First-principles data

a (11-20)-oriented Al<sub>3</sub>BN<sub>2</sub>P<sub>2</sub> surface in P3m1 (4.9 Å film) was studied in DFT (PBEsol), where its conduction band minimum below the vacuum level equals 4.0 eV.
a (010)-oriented Ba<sub>2</sub>Bi<sub>2</sub>O<sub>2</sub>S<sub>3</sub> surface in C2/m (terminated by S (out of Ba<sub>2</sub>Bi<sub>2</sub>O<sub>2</sub>S<sub>3</sub>) over Ba<sub>2</sub>Bi<sub>2</sub>O<sub>2</sub>S<sub>2</sub> (out of Ba<sub>2</sub>Bi<sub>2</sub>O<sub>2</sub>S<sub>3</sub>) and Ba<sub>2</sub>Bi<sub>2</sub>O<sub>2</sub>S<sub>3</sub>, from the bulk band edges) was studied in r2SCAN+rVV10, where its conduction band minimum below the vacuum level equals 3.0 eV.
The (11-20) surface plane of LiBC (lithium borocarbide) in P6<sub>3</sub>/mmc (5.5 Å film) was studied in r2SCAN meta-GGA, where its conduction band minimum below the vacuum level equals 3.2 eV.
Within r2SCAN meta-GGA, a (110)-oriented inverse spinel magnesium gallate surface in P4<sub>1</sub>22 (terminated by a half layer of Ga over MgGaO<sub>4</sub>, from the bulk band edges) is found to have a conduction band minimum below the vacuum level of 2.9 eV.
Within HSE06 hybrid DFT, a (110)-oriented HfTiSe<sub>4</sub> surface in Imma (5.2 Å film) is found to have a conduction band minimum below the vacuum level of 4.5 eV.
a (010)-oriented Tl<sub>2</sub>Cu<sub>2</sub>HfSe<sub>4</sub> surface in C2/m (3.8 Å film) was studied in HSE06 hybrid DFT, where its conduction band minimum below the vacuum level equals 3.8 eV.
Within DFT (PBEsol), a 2D sheet of RhClI<sub>2</sub> is found to have a conduction band minimum below the vacuum level of 4.4 eV.
Within vdW-DF3-opt1, the (11-20) surface of CsIBr2 in R-3m (16.1 Å film) is found to have a conduction band minimum below the vacuum level of 4.3 eV.
Within r2SCAN meta-GGA, the (11-20) surface of CdAl4As4S in R3m (ending in CdAl4As4S over CdAl4As4S, from the bulk band edges) is found to have a conduction band minimum below the vacuum level of 3.6 eV.
Within HSE06 hybrid DFT, a (100)-oriented Na<sub>2</sub>AgAs surface in Cmcm (terminated by Na over AgAs, from the bulk band edges) is found to have a conduction band minimum below the vacuum level of 1.8 eV.
Within HSE06 hybrid DFT, the (100) surface of Pb2SeTe in I41/amd (9.4 Å film) is found to have a conduction band minimum below the vacuum level of 3.6 eV.
Within DFT-LDA, a 2D sheet of ZrSnS<sub>4</sub> in Pmn2<sub>1</sub> (2 layers) is found to have a conduction band minimum below the vacuum level of 6.5 eV.